According to r²SCAN, Nb3V2W3 (Cmmm, #65) has a cell volume (Z = 2) of 256.3 Å³.
At the vdW-DF3-opt1 level, BTe (Fmm2, #42) shows a cell volume of 336.2 Å³ and a number of formula units Z of 8.
According to LDA, Be3MnCoZn3 (P-4m2, #115) has a cell volume of 81.65 Å³, a number of atoms in the cell of 8 and a volume per atom of 10.21 Å³.
According to SevenNet-0 (machine-learned potential), Ti3PbO (Pm-3m, #221) has a cell volume (5 atoms) of 75.64 Å³ and a volume per atom of 15.13 Å³.
According to PBE+D3(BJ), InGa5P3Sb2As (Pm) has a cell volume of 293.4 Å³ and a number of atoms in the cell of 12.
At the PBEsol level, Ta2Ir2AlSb (I-42d, #122) shows a cell volume (Z = 4) of 449.6 Å³.
At the EAM (force field) level, Fe4Co (C2/m, #12) shows a cell volume (Z = 2) of 116.1 Å³.
According to HSE06, ScInO3 (R-3, #148) has a cell volume (hexagonal axes, 30 atoms) of 364.5 Å³.
At the SevenNet-l3i5+D3(BJ) (machine-learned potential) level, Cd3ZnSe2Te2 (P3m1, #156) shows a cell volume of 240.6 Å³ and a number of formula units Z of 1.
According to PET-MAD-S 1.6 (machine-learned potential), AgPd5Al9 (R3, #146) has a cell volume (hexagonal axes, 45 atoms) of 728.1 Å³ and a volume per atom of 16.18 Å³.
According to PBEsol, Sc2TiTa2S (P4/nmm) has a cell volume of 222.5 Å³, a number of formula units Z of 2 and a volume per atom of 18.54 Å³.
According to PBEsol, Al3Te4 (Fd-3m) has a cell volume (56 atoms) of 1542 Å³.